Simulation summary

At the HSE06 level, LiGeSb (P63mc) shows a cell volume (Z = 2) of 143.6 Å³.

At the PET-OMat-S (machine-learned potential) level, 15R-SiC (R3m) shows a cell volume (hexagonal axes, 30 atoms) of 314.7 Å³ and a volume per atom of 10.49 Å³.

At the r2SCAN+rVV10 level, monoclinic La4RhIrTe2 (P2/m) shows a cell volume of 238.9 Å³, a number of atoms in the cell of 8 and a volume per atom of 29.86 Å³.

According to r²SCAN, Ga2AlAsTe3 (Cm) has a cell volume of 407.1 Å³ and a number of atoms in the cell of 14.

At the r²SCAN level, NaAlSn (P4/nmm) shows a cell volume of 151.5 Å³, a number of formula units Z of 2 and a volume per atom of 25.25 Å³.

At the LDA level, tetragonal Mn (I4/mmm) (remark: doubtful) shows a cell volume of 20.17 Å³ and a number of atoms in the cell of 2.

At the LDA level, cubic PbS (F-43m) shows a cell volume of 272.3 Å³ and a number of formula units Z of 4.

At the MACE-MPA-0 (machine-learned potential) level, hexagonal Pd2AgZn6 (P-62m) shows a cell volume of 137.6 Å³, a number of formula units Z of 1 and a volume per atom of 15.29 Å³.

At the r2SCAN+rVV10 level, CsLiBe2I3BrCl2 (P1) shows a cell volume of 305.9 Å³ and a number of atoms in the cell of 10.

At the PBEsol level, W3Cu (Immm) shows a cell volume of 118.7 Å³, a number of atoms in the cell of 8 and a volume per atom of 14.84 Å³.

According to r2SCAN+rVV10, monoclinic (H3O)AlF4 (C2/m) has a cell volume of 336.6 Å³, a number of atoms in the cell of 36 and a volume per atom of 9.350 Å³.

At the WC level, GeSnSTe (P21/m) shows a cell volume of 202.0 Å³ and a number of formula units Z of 2.

According to r²SCAN, tetragonal MgZr2ScRu2 (I4mm) has a cell volume (24 atoms) of 451.5 Å³ and a volume per atom of 18.81 Å³.

According to r2SCAN+rVV10, rhombohedral La2Cu5Zn12 (R-3m) has a cell volume (hexagonal axes, Z = 3) of 875.5 Å³.

According to PBEsol, Sr2Y2Ag2SeSTe4 (Amm2) has a cell volume of 650.2 Å³, a number of formula units Z of 2 and a volume per atom of 27.09 Å³.

At the r2SCAN+U level, K9Co7O16 (P2) shows a cell volume of 513.6 Å³, a number of formula units Z of 1 and a volume per atom of 16.05 Å³.

At the r²SCAN level, trigonal Si12BC11 (P3m1) shows a cell volume (Z = 1) of 252.7 Å³.

At the EAM (force field) level, cubic Fe3Pd (Pm-3m) (remark: not the ground state) shows a cell volume of 50.71 Å³, a number of formula units Z of 1 and a volume per atom of 12.68 Å³.

According to MACE-MPA-0 (machine-learned potential), orthorhombic ZnGa2SiAs2P2 (Fmm2) has a cell volume (Z = 4) of 689.1 Å³.

At the HSE06 level, Lu2Mn2O7 (Fd-3m) shows a cell volume (Z = 8) of 939.0 Å³ and a volume per atom of 10.67 Å³.

According to r²SCAN, cubic CdLaYAl (F-43m) has a cell volume (16 atoms) of 433.2 Å³ and a volume per atom of 27.08 Å³.

At the PET-OMat-S (machine-learned potential) level, orthorhombic PdAuAgIn (Pmmm) shows a cell volume (Z = 1) of 71.69 Å³ and a volume per atom of 17.92 Å³.

At the PET-OMAD-S+D3(BJ) (machine-learned potential) level, I8BrCl3 (P1) shows a cell volume of 415.3 Å³ and a number of atoms in the cell of 12.

At the LDA level, cubic NaYRuH6 (F-43m) shows a cell volume (Z = 4) of 324.4 Å³.